DFT results

Compound; Space group; System; Theory; Remark; Result
KPrO2; R-3m; holes; r²SCAN+SOC; -; "Seebeck coefficient at 300 K (doping 1e+18 per cm³) 765 μV/K; Seebeck coefficient at 300 K (doping 1e+19 per cm³) 568 μV/K; Seebeck coefficient at 300 K (doping 1e+20 per cm³) 373 μV/K; Seebeck coefficient at 300 K (doping 1e+21 per cm³) 203 μV/K"
YFe2Al2C; P4/mmm; -; r2SCAN meta-GGA; -; "nearest neighbours (Fe–C) 1.96 Å; nearest neighbours (Fe–Al) 2.46 Å; nearest neighbours (Y–C) 2.76 Å"
1T-stannic sulfide; -; ε_biax = -0.8% in the (10-10) plane; r²SCAN+D3(BJ); -; "energy relative to the unstrained cell 0.803 meV/atom; mean in-plane stress, positive in tension -0.712 GPa"
double perovskite Sr2MgTeO6; I4/m; -; r²SCAN+rVV10; -; "density 5.72 g/cm³; energy above competing phases -73 meV/atom; cohesive energy 5.15 eV/atom"
InSe (0001) [P63/mmc] deposited on BaS3 (101); -; -; r²SCAN+rVV10; -; "work of separation 0.28 J/m²; shortest distance across 3.24 Å; interface dipole 0.11 eV"
CaCu; P63/mmc; -; r²SCAN+rVV10; -; "colour CIELAB (L*) 87; colour CIELAB (a*) -3; colour CIELAB (b*) 21; colour CIELAB (C*) 21"
VW2Al8; C2/m; -; r2SCAN meta-GGA; -; "plasma frequency 1.72 eV; rms Fermi velocity 2.16 ×10⁵ m/s; resistivity times mean free path 39.2 ×10⁻¹⁶ Ω m²; lowest plasma frequency 1.63 eV; highest plasma frequency 1.82 eV; resistivity times mean free path along best axis 35.6 ×10⁻¹⁶ Ω m²"
Sr3Si2As4; C2/c; -; r²SCAN+rVV10; -; bulk modulus 48 GPa
AgAl4; R-3m; -; DFT (PBEsol); without LO-TO splitting; highest zone-center phonon 318 cm-1
ScHf3C2S2; P3m1; -; r2SCAN meta-GGA; -; formation energy -1.5 eV/atom
CsLiSnS2; C2/m; -; r²SCAN+rVV10; -; distance to the next valence band 0.71 eV
KCl2; C2/m; -; r2SCAN meta-GGA; -; lowest optical phonon at the zone centre (negative if imaginary) 39.36 cm⁻¹
SrSb2S4; Cmcm; -; r²SCAN+rVV10 shifted to the HSE06 gap; -; "refractive index at long wavelengths 3.71; electronic permittivity 13.8; refractive index at 589 nm 4.34; birefringence at long wavelengths 0.547; birefringence at 589 nm 0.209; onset of direct absorption at 1 per μm 0.96 eV"
Ta5Si3B; P63/mcm; -; r2SCAN meta-GGA; -; mean interband ε2 from 800 to 2500 nm 47
ordered Hg0.5Cd0.5Te; P3m1; self-trapped hole; r²SCAN+rVV10; no self-trapped carrier was found; trapping energy 0.00 eV
RhSbTe4; P2/m; -; r²SCAN+rVV10; -; "elastic constant (C44) 35.0 GPa; elastic constant (C55) 31.9 GPa; elastic constant (C66) 25.2 GPa; elastic constant (C15) 5.6 GPa; elastic constant (C25) -16.2 GPa; elastic constant (C35) 16.4 GPa"
Sb in place of Si at the interface of WSi2(110) on Si(001); -; 1.12×10¹⁴ per cm²; HSE06 hybrid DFT; "a nearly equal site gives another shift; an idealized interface; the same calculation in r2SCAN failed its lab check"; "energy relative to the main interface site (in place of Si, in the interior of Si) 0.97 eV; energy relative to the main interface site (in place of Si, in the third atomic layer of Si) 0.37 eV; energy relative to the main interface site (in place of Si, in the first atomic layer of Si) 0.00 eV; energy relative to the main interface site (in place of Si, in the interior of WSi2) 2.41 eV"
Ta2NbGa2; P4/mbm; -; HSE06 hybrid DFT; -; "elastic constant C33 293.6 GPa; elastic constant C44 149.3 GPa; Poisson's ratio (Hill average) 0.254; longitudinal speed of sound in a polycrystal 5.408 km/s; transverse speed of sound in a polycrystal 3.107 km/s; elastic Debye temperature 403.4 K"
TiVNi6; P-6m2; -; r2SCAN meta-GGA; -; "mean field temperature 136 K; Curie Weiss temperature 136 K; magnon bandwidth 108 meV"
Pb5SnTe6; P2/m; neutral Pb vacancy (site 2 of 3), 24-atom cell; r2SCAN meta-GGA; -; "calculated widest gap near the Fermi level 0.800 eV; calculated gap between filled and empty levels 0.000 eV"
LaCu2Si2; I4/mmm; -; r2SCAN meta-GGA; -; resistivity times mean free path along worst axis 16.4 ×10⁻¹⁶ Ω m²
SrRhInSn; R3m; -; r2SCAN meta-GGA; -; "interband ε2 (0.5 eV) 17; interband ε2 (0.75 eV) 28; interband ε2 (1 eV) 27; interband ε2 (1.25 eV) 15; interband ε2 (1.5 eV) 13; interband ε2 (2 eV) 11"
Ba2LaTaO6; Fm-3m; -; HSE06 hybrid DFT; -; volume 16 Å³/atom
delta′-strontium metasilicate; -; N_{O} center, Wyckoff 4e, fractional coordinates (0.32, 0.06, 0.54), defect formation energy minimized over allowed chemical potentials; r²SCAN with HSE06 band edges; -; formation energy with Fermi level in mid gap 1.24 eV